Calculated properties

Crystal  Space group  Case  Method  Remark  Result
FeAl  Pm-3m  -  PBE+D3  -  net magnetic moment μ 0.34 Bohr magnetons per atom
cubic ZrIr3(110)/monoclinic copper germanium selenide (010) Schottky contact  -  -  r2SCAN+rVV10 with HSE06 band edges  this method failed a lab check: a barrier's change between two metals on one substrate  barrier height Φ_Bn 0.01 eV; barrier height Φ_Bp 0.47 eV
Gd2IrPb  P4/mmm  -  DFT-r2SCAN  -  unscreened Drude plasma energy 4.13 eV; minimum principal-axis bare plasma energy ħω_p,min 1.88 eV; lowest plasmon energy ħω_pl 12.24 eV; LSPR quality factor −ε′/ε″ (λ = 633 nm) 0.04; solar absorptance of an opaque sample 41 %; luminous transmittance T_lum for a 10 nm thin film 24 %
FrGaSe2  C2/c  -  r2SCAN+rVV10  -  effective mass of electrons at an angle of 8° to the normal of the ab plane 0.36 m0; m_e* at 8° from a 0.56 m0; electron effective mass along b 3.4 m0
InPS2Se2  C2  -  DFT-HSE06  -  calculated band-gap energy 2.67 eV
rutile MgF2  P42/mnm  holes  HSE06 + spin-orbit coupling  -  Seebeck coefficient at 300 K and a carrier concentration of 1e+18 cm⁻³ 635 μV/K; Seebeck coefficient at 300 K and a carrier concentration of 1e+19 cm⁻³ 437 μV/K; Seebeck coefficient at 300 K and a carrier concentration of 1e+20 cm⁻³ 245 μV/K; Seebeck coefficient at 300 K and a carrier concentration of 1e+21 cm⁻³ 89 μV/K
LaMnFeSi2  I-4m2  -  LAK  doubtful: it includes the strain energy of another functional's geometry  formation energy from the elements -0.44 eV atom⁻¹
V3CrAl2  Cmmm  -  DFT-r2SCAN  -  logarithmic derivative of the magnetic moment with respect to volume 2.29; hydrostatic bulk modulus 107 GPa